Computed values

PBEsol+DMFT gives CrB-type NbB (biaxially strained by +2.25% in the (001) plane, cell otherwise fixed) a γ of 1.452 mJ/(mol K²). Experimentally, unstrained NbB (Cmcm) has a Sommerfeld coefficient of 1.55 mJ/(mol K²). r2SCAN+rVV10 predicts that orthorhombic SiP2 (space group Pnma) has a lattice vibrational entropy at 50 K of 4.2 J/(mol K), a lattice vibrational entropy at 100 K of 15.6 J/(mol K), a lattice vibrational entropy at 200 K of 41.1 J/(mol K), a lattice vibrational entropy at 298 K of 63.0 J/(mol K), a lattice vibrational entropy at 600 K of 109.5 J/(mol K) and a lattice vibrational entropy at 1000 K of 146.4 J/(mol K). r²SCAN gives zirconium palladium antimonide (Zr3Pd3Sb4) (space group I-43d, No. 220) a constant-volume heat capacity at 50 K of 94 J/(mol K), a constant-volume heat capacity at 100 K of 182 J/(mol K), a constant-volume heat capacity at 200 K of 229 J/(mol K), a constant-volume heat capacity at 298 K of 240 J/(mol K), a constant-volume heat capacity at 600 K of 247 J/(mol K) and a constant-volume heat capacity at 1000 K of 249 J/(mol K). PBEsol+DMFT predicts that the (001) face of yttrium nickel phosphide (YNi4P2) (space group P4_2/mnm, No. 136) (slab thickness = 5.3 Å) has a γ of 22.638 mJ/(mol K²). r²SCAN predicts that ruthenium silicide (Ru3Si) (space group P4/mmm, No. 123) has an E_above_hull of 76 meV per atom, a crystal binding energy relative to isolated atoms of 6.14 eV per atom, a N(EF) of 0.61 per eV per atom, a bare Sommerfeld coefficient of 5.72 mJ/(mol K²) and a volumetric mass density of 10.59 g/cm^3. r2SCAN, harmonic, at constant volume gives hafnium titanium nitride (HfTiN) (space group Cmmm, No. 65) a harmonic heat capacity CV at 298 K (r2SCAN) of 60.9 J/(mol K). r²SCAN predicts that As4 Ni1 Pd3 Ti1 Zr2 (space group Pm, No. 6) has an E_above_hull of 19 meV per atom, a crystal binding energy relative to isolated atoms of 4.90 eV per atom, a N(EF) of 0.12 per eV per atom, a bare Sommerfeld coefficient of 3.1 mJ/(mol K²) and a volumetric mass density of 7.98 g/cm^3. r2SCAN+rVV10 predicts that intermetallic Sn2Bi (space group Fmmm, No. 69) has an E_above_hull of 99 meV per atom, a crystal binding energy relative to isolated atoms of 3.06 eV per atom, a N(EF) of 0.48 per eV per atom, a bare Sommerfeld coefficient of 3.36 mJ/(mol K²), a volumetric mass density of 8.39 g/cm^3 and an energy of formation including the spin-orbit interaction of 0.103 eV per atom. PBEsol+DMFT predicts that L10 CoPt (uniaxial strain ∥ [001]: -0.5%) has a γ of 36.26 mJ/(mol K²). PBEsol+DMFT predicts that BaFe2Se4 (space group I4/m) (remark: not the ground state) has a γ of 25.060 mJ/(mol K²). r²SCAN gives intermetallic Ni4RuAl5 (space group P4/mmm, No. 123) an E_above_hull of 27 meV per atom, a crystal binding energy relative to isolated atoms of 4.98 eV per atom, a N(EF) of 0.45 per eV per atom, a bare Sommerfeld coefficient of 10.6 mJ/(mol K²) and a volumetric mass density of 6.46 g/cm^3. PBEsol+DMFT predicts that a (110) slab of intermetallic ZrTiCu (~9 Å thick) has a γ of 14.883 mJ/(mol K²). r2SCAN+rVV10 predicts that Ag2MnAlTe4 (space group I-4) has a lattice vibrational entropy at 50 K of 77.6 J/(mol K), a lattice vibrational entropy at 100 K of 162.4 J/(mol K), a lattice vibrational entropy at 200 K of 278.4 J/(mol K), a lattice vibrational entropy at 298 K of 353.6 J/(mol K), a lattice vibrational entropy at 600 K of 489.6 J/(mol K) and a lattice vibrational entropy at 1000 K of 591.2 J/(mol K). r²SCAN gives lithium manganese vanadium sulfide (Li2MnV2S6) (space group C2/m, No. 12) an E_above_hull of 14 meV per atom, a crystal binding energy relative to isolated atoms of 4.24 eV per atom, a N(EF) of 0.22 per eV per atom, a bare Sommerfeld coefficient of 5.6 mJ/(mol K²) and a volumetric mass density of 3.20 g/cm^3. r²SCAN gives Pd2AuAl (space group P4/mmm) an E_above_hull of 48 meV per atom, a crystal binding energy relative to isolated atoms of 4.39 eV per atom, a N(EF) of 0.18 per eV per atom, a bare Sommerfeld coefficient of 1.68 mJ/(mol K²), a volumetric mass density of 12 g/cm^3 and an energy of formation including the spin-orbit interaction of -0.596 eV per atom. r²SCAN gives CaAl2SiO6 (space group Cc) a constant-volume heat capacity at 50 K of 10 J/(mol K), a constant-volume heat capacity at 100 K of 48 J/(mol K), a constant-volume heat capacity at 200 K of 120 J/(mol K), a constant-volume heat capacity at 298 K of 164 J/(mol K), a constant-volume heat capacity at 600 K of 219 J/(mol K) and a constant-volume heat capacity at 1000 K of 237 J/(mol K). When CaAl2SiO6 (Ca-Al pyroxene, C2/c) is measured, the heat capacity is 165.7 J/(mol K) (298 K).